DFT-r2SCAN predicts that Ti2Ga2N in P-3m1 has a cell volume V (Z = 3) of 209.2 Å³.
r²SCAN+rVV10 predicts that monoclinic Ag$_2$CeCaCl$_8$ in P2/m, no. 10 has a cell volume V of 316.8 Å³ and a number of atoms in the cell of 12.
rev-vdW-DF2 gives trigonal RhTeBr in P3m1, no. 156 a cell volume V of 74.80 Å³, a number of formula units Z of 1 and a volume per atom of 24.93 Å³.
DFT (LDA) predicts that orthorhombic PtZrSi in Pnma, no. 62 has a cell volume V (Z = 4) of 188.9 Å³ and a volume per atom of 15.74 Å³.